Calculated properties

[r2SCAN] Ga4Ag3 [P-1]: elastic constant (C11) = 120 GPa, elastic constant (C12) = 56.2 GPa, elastic constant (C13) = 61.0 GPa, elastic constant (C22) = 139 GPa, elastic constant (C23) = 62.2 GPa, elastic constant (C33) = 93.6 GPa
[r2SCAN+rVV10] KBa2InI6 [R3]: mean Bader basin volume (K) = 23.0 Å³, mean Bader basin volume (Ba) = 30.1 Å³, mean Bader basin volume (In) = 33.3 Å³, mean Bader basin volume (I) = 59.1 Å³